Q: What does PBEsol+U give for K5MnZrNbO5F6 in P-421m?
A: The static dielectric constant is 38.

Task: estimate the r2SCAN+rVV10 result for Ba7Bi3O2 in I4/mmm.
Answer: mean Bader basin volume (Ba) 29.5 Å³, mean Bader basin volume (Bi) 59.2 Å³ and mean Bader basin volume (O) 16.6 Å³

Task: estimate the HSE06+SOC result for hole carriers in ordered Mg0.125Zn0.875Se in F-43m.
Answer: highest power factor over relaxation time (300 K) 7.0 ×10¹⁰ W/(m K² s), highest power factor over relaxation time (600 K) 23 ×10¹⁰ W/(m K² s) and highest power factor over relaxation time (900 K) 40 ×10¹⁰ W/(m K² s)

Q: What does r²SCAN give for ScFe4Si2 in Pnnm?
A: The largest atomic moment is 2.43 μB, the magnetisation is 0.00 T, the size of the spin polarisation at Fermi level is 0.00 % and the lead of parallel spins over the best other order is -7 meV per magnetic atom.

Task: estimate the GW (G0W0@r2SCAN) result for K2TeBrCl5 in I4mm (+2.4% [100] uniaxial strain).
Answer: calculated smallest direct gap 4.311 eV

Q: What does r²SCAN give for K2Zn2O3 in P21/c?
A: The formation energy is -1.5 eV/atom.

Task: estimate the HSEsol result for carbon dioxide-I (pressurized to 0.5 GPa).
Answer: electron effective mass 0.70 m_e

Q: What does r²SCAN give for YNiAl6 in P4/mmm?
A: The mean Bader basin volume (Y) is 17.1 Å³, the mean Bader basin volume (Ni) is 29.1 Å³ and the mean Bader basin volume (Al) is 15.4 Å³.

Task: estimate the r2SCAN+U result for Sr2Fe2O5 in Fmmm.
Answer: largest spin moment within a sphere 3.87 μB and best other order less best altermagnet -28 meV per magnetic atom
When Sr2Fe2O5 (Pnma) is measured, the ordered moment is 4.5 μB (for Fe, 77 K).

Task: estimate the HSE06+SOC result for conduction-band electrons in ordered Ba0.5Ca0.5Te2 in P4/nbm.
Answer: highest power factor over relaxation time (300 K) 41 ×10¹⁰ W/(m K² s), highest power factor over relaxation time (600 K) 110 ×10¹⁰ W/(m K² s) and highest power factor over relaxation time (900 K) 150 ×10¹⁰ W/(m K² s)

Task: estimate the HSE06+SOC result for PbS2 in I4/mcm.
Answer: undoped Seebeck coefficient (a, 300 K) -87 μV/K, undoped Seebeck coefficient (a, 600 K) -76 μV/K, undoped Seebeck coefficient (a, 900 K) -67 μV/K, undoped Seebeck coefficient (c, 300 K) 63 μV/K, undoped Seebeck coefficient (c, 600 K) 27 μV/K and undoped Seebeck coefficient (c, 900 K) 12 μV/K

Q: What does r2SCAN+rVV10 give for 4H SiC (11-20) deposited on CdP2 (100)?
A: The work of separation is 1.17 J/m², the shortest distance across is 2.33 Å and the interface dipole is 0.97 eV.

Task: estimate the rVV10 result for orthorhombic antimony(III) selenide.
Answer: lowest optical phonon at the zone centre (negative if imaginary) 12.28 cm⁻¹

Task: estimate the r2SCAN+U result for BaVSi2O7 in I4/m.
Answer: electron mass (in the ab plane) 31 m_e and electron mass (along c) 21 m_e

Q: What does GGA-PBEsol give for half-Heusler lithium zinc arsenide (remark: doubtful)?
A: The mean electronic relative permittivity is 12.66 and the long-wavelength refractive index (mean over directions) is 3.558.

Task: estimate the r2SCAN+rVV10 result for ordered YSb0.25As0.5P0.25 in P2/m.
Answer: permittivity at 633 nm (ε1) 7.7 and permittivity at 633 nm (ε2) 10